wurtzite-structured BeO(10−10) with an Au(001) overlayer was studied in r2SCAN+rVV10 with HSE06 band edges, where its Schottky barrier to the conduction band equals 5.60 eV.

Within r2SCAN+rVV10 with HSE06 band edges, MoTe2 monolayer/Nb(100) (remark: the sheet didn't stay whole; this method failed a lab check: a barrier's change between two contacts, against spectra) is found to have a Schottky barrier to the conduction band of 0.644 eV and a Schottky barrier to the valence band of 0.732 eV.

Within r2SCAN with HSE06 band edges, a Ho contact to AlP(001) (remark: this method failed a lab check: a barrier's change between two contacts on one III–V crystal; this method failed a lab check: a barrier's change between two nitrides or other such compounds on Si or Ge; 4f levels left out) is found to have a Schottky barrier to the conduction band of 0.27 eV and a Schottky barrier to the valence band of 1.99 eV.

P4/nmm PaAs2(001) on Fm-3m NiO(100) was studied in r2SCAN+rVV10 with HSE06 band edges (remark: this method failed a lab check: a barrier's change between two metals on one substrate), where its Schottky barrier to the conduction band equals 2.25 eV and its Schottky barrier to the valence band equals 2.38 eV.

Within r2SCAN+rVV10 with HSE06 band edges, Ga2O3(0001) (corundum type) with a Ru(0001) overlayer is found to have a Schottky barrier to the conduction band of 1.53 eV.

X1 oxyorthosilicate-structured La2SiO5(100) with a Pt(001) overlayer was studied in r2SCAN+rVV10 with HSE06 band edges, where its Schottky barrier to the conduction band equals 3.71 eV.

Within r2SCAN with HSE06 band edges, Ca on CdSe(000-1) (remark: this method failed a lab check: a barrier's change between two contacts on one III–V crystal; this method failed a lab check: a barrier's change between two nitrides or other such compounds on Si or Ge) is found to have a Schottky barrier to the conduction band of 0.196 eV and a Schottky barrier to the valence band of 1.22 eV.

h-BN monolayer/TiTe2 was studied in r2SCAN+rVV10 with HSE06 band edges, where its Schottky barrier to the conduction band equals 3.821 eV and its Schottky barrier to the valence band equals 1.80 eV.

Within r2SCAN+rVV10 with HSE06 band edges, ZrSe2 monolayer/MoSi2(110) (remark: this method failed a lab check: a barrier's change between two contacts, against spectra) is found to have a Schottky barrier to the conduction band of 0.304 eV and a Schottky barrier to the valence band of 0.739 eV.

Within r2SCAN with HSE06 band edges, a TaSi2 contact to c-BN(110) (remark: this method failed its lab check) is found to have a Schottky barrier to the conduction band of 2.61 eV and a Schottky barrier to the valence band of 3.17 eV.

Within r2SCAN with HSE06 band edges, V2AlC on Si(110) (remark: this method failed its lab check) is found to have a Schottky barrier to the conduction band of 0.36 eV and a Schottky barrier to the valence band of 0.76 eV.

a film of Pt5Se4(001) on KMgH3(110) was studied in r2SCAN+rVV10 with HSE06 band edges (remark: this method failed a lab check: a barrier's change between two metals on one substrate), where its Schottky barrier to the conduction band equals 1.15 eV and its Schottky barrier to the valence band equals 2.46 eV.

Within r2SCAN+rVV10 with HSE06 band edges, a film of Al(111) on cubic C(111), lattice match 4 (remark: this method failed a lab check: a barrier's change between two metals on one substrate) is found to have a Schottky barrier to the conduction band of 4.12 eV and a Schottky barrier to the valence band of 1.18 eV. As measured, Al on C (diamond) has a Schottky barrier for holes of 1.9 eV (single crystal, chemically cleaned surface, C-V).

Within r2SCAN+rVV10 with HSE06 band edges, a film of HfIr3(110) on ScAlN2(110) [wurtzite (10-10)] (remark: this method failed a lab check: a barrier's change between two metals on one substrate) is found to have a Schottky barrier to the conduction band of 2.14 eV and a Schottky barrier to the valence band of 2.07 eV.

monolayer ZrSe3 on Pd(100) was studied in r2SCAN+rVV10 with HSE06 band edges (remark: the sheet didn't stay whole; this method failed a lab check: a barrier's change between two contacts, against spectra), where its Schottky barrier to the conduction band equals 0.391 eV and its Schottky barrier to the valence band equals 0.833 eV.

orthorhombic perovskite-structured CaSnO3(001) with a Bi(0001) overlayer was studied in r2SCAN+rVV10 with HSE06 band edges, where its Schottky barrier to the conduction band equals 0.81 eV.